Calculated properties

tetragonal Zr2PdPt9 in P4/mmm, no. 123
functional: r2SCAN meta-GGA
formation energy relative to the convex hull: 7 meV/atom
cohesive energy per atom: 6.31 eV atom⁻¹
total DOS at the Fermi energy: 0.80 per eV per atom
band-structure Sommerfeld coefficient γ_band: 22.6 mJ/(mol K²)
crystal density: 17.77 g/cc
DFT+SOC formation energy: -0.741 eV atom⁻¹

Hf3Rh5 in Pbam
functional: r2SCAN meta-GGA
formation energy relative to the convex hull: 0.0 meV/atom
cohesive energy per atom: 6.73 eV atom⁻¹
total DOS at the Fermi energy: 0.39 per eV per atom
band-structure Sommerfeld coefficient γ_band: 7.28 mJ/(mol K²)
crystal density: 13.53 g/cc
DFT+SOC formation energy: -0.950 eV atom⁻¹

orthorhombic Ti3Co4Ge2Si2 in Immm, no. 71
functional: r2SCAN meta-GGA
formation energy relative to the convex hull: 17 meV/atom
cohesive energy per atom: 5.15 eV atom⁻¹
total DOS at the Fermi energy: 0.45 per eV per atom
band-structure Sommerfeld coefficient γ_band: 11.7 mJ/(mol K²)
crystal density: 6.70 g/cc

monoclinic NaAg2TcCl8 in P2/m, no. 10
functional: r²SCAN+rVV10
formation energy relative to the convex hull: 29 meV/atom
cohesive energy per atom: 3.10 eV atom⁻¹
total DOS at the Fermi energy: 0.21 per eV per atom
band-structure Sommerfeld coefficient γ_band: 5.8 mJ/(mol K²)
crystal density: 3.65 g/cc

monoclinic BiCuTeO6 in Pc, no. 7
functional: r2SCAN meta-GGA
formation energy relative to the convex hull: 99 meV/atom
cohesive energy per atom: 3.76 eV atom⁻¹
total DOS at the Fermi energy: 0.09 per eV per atom
band-structure Sommerfeld coefficient γ_band: 1.89 mJ/(mol K²)
crystal density: 7.35 g/cc
DFT+SOC formation energy: -0.867 eV atom⁻¹

tetragonal Y2PdPt9 in P4/mmm, no. 123
functional: r2SCAN meta-GGA
formation energy relative to the convex hull: 56 meV/atom
cohesive energy per atom: 5.98 eV atom⁻¹
total DOS at the Fermi energy: 0.99 per eV per atom
band-structure Sommerfeld coefficient γ_band: 28.0 mJ/(mol K²)
crystal density: 17.07 g/cc
DFT+SOC formation energy: -0.659 eV atom⁻¹

V12Rh3Ir in Pmmm
functional: r2SCAN meta-GGA
formation energy relative to the convex hull: 1 meV/atom
cohesive energy per atom: 5.38 eV atom⁻¹
total DOS at the Fermi energy: 0.50 per eV per atom
band-structure Sommerfeld coefficient γ_band: 18.7 mJ/(mol K²)
crystal density: 8.62 g/cc
DFT+SOC formation energy: -0.417 eV atom⁻¹

orthorhombic Hf3Zr2Mn in Cmmm, no. 65
functional: r2SCAN meta-GGA
formation energy relative to the convex hull: 90 meV/atom
cohesive energy per atom: 5.59 eV atom⁻¹
total DOS at the Fermi energy: 0.54 per eV per atom
band-structure Sommerfeld coefficient γ_band: 7.62 mJ/(mol K²)
crystal density: 10.43 g/cc
DFT+SOC formation energy: 0.022 eV atom⁻¹